Simulation summary

r2SCAN+D3(BJ)-ATM predicts that SnZnAgCuS4 (space group #82) has a ΔE_mix vs. I-42m Cu2ZnSnS4 and I-42m Ag2ZnSnS4 of 6.014 meV per atom.